First-principles data

Formula, Symmetry, Case, Method, Remark, Computed band gap [eV], experimental value
ilmenite-type MgSnO3, R-3, -, HSE06, -, 4.51, "MgSnO3 (phase not stated): optical gap = 3.38 eV (film, direct allowed, spray-deposited from 1:1 Mg:Sn solution, annealed at 500 C, Tauc plot)"
ZrTiPd, No. 123, -, rev-vdW-DF2, -, 0.00, -
CeY2PuP4, P2/m, -, HSE06, -, 0.00, -
Na3Li3ZnF8, R-3m, -, r²SCAN, -, 6.23, -
CsBC₂O₆, No. 122, -, HSE06, -, 7.26, -
KAgZnTe₂, No. 62, -, r2SCAN+rVV10, -, 1.00, -
LaSe2Cl2, C2/m, -, rVV10, doubtful: the gap is so narrow that the bands may be crossed or inverted, 0.05, -
TlPaSiO₅, No. 15, -, HSE06, -, 4.01, -
AgPdSn, No. 166, -, PBEsol, -, 0.00, -
ordered Sr₁.₅Ca₀.₅ReN₃, No. 164, -, HSE06, -, 2.82, -
Ba₂Cu₂PtO₆, No. 166, -, r²SCAN, -, 0.29, -
ordered Al₁.₅Ga₀.₅SbBi, No. 42, -, PBEsol+D3(BJ), -, 0.31, -
Ba4As2S, Fd-3m, -, HSE06, -, 1.50, -
Y₂Ni₃SnGe₄, No. 115, cell parameters taken from Y₂Ni₃AlGe₄, r2SCAN+rVV10, -, 0.00, -
Tl2BiGaO4, Pmn21, -, HSE06, -, 2.19, -
corundum-type Ga₂O₃, -, -, LDA (VWN), -, 2.78, "band gap = 5.1 eV (α, corundum)"
Sc12Pt6In, Im-3, -, r²SCAN, -, 0.00, -
Ba2BeN2, I4/mmm, "+1.5% uniaxial strain along [100], other dimensions held", HSE06, -, 1.59, -
Ni₅InP, No. 123, -, PBEsol+DMFT, -, 0.00, -
LaNi, Cmcm, -, r2SCAN+rVV10, -, 0.00, "band gap = 0 eV (a metal, no gap)"
MoIr₃Al₂, No. 123, "(110) surface plane, d_slab = 6.1 Å", HSE06, -, 0.00, -
LaAl₁₂O₁₉, No. 186, -, r²SCAN, -, 0.00, -
PbGe(PO₄)₂, No. 15, -, HSE06, -, 5.89, -
CrV2O6, P-1, -, HSE06, -, 2.49, -